We ran AM05 on FeSi2 (Cmce) and found that its unit cell volume (48 atoms) is 581.3 Å³.
We ran r2SCAN on AgAsO$_3$ (C2/m, #12) and found that its unit cell volume is 243.8 Å³ and its number of atoms in the cell is 20.
We ran LDA on Zr$_2$AgIn (Pmm2, #25) and found that its cell volume V is 78.93 Å³ and its number of atoms in the cell is 4.
We ran PBEsol on NaAu$_3$ (Fm$\bar{3}$m, #225) and found that its cell volume (Z = 4) is 286.6 Å³.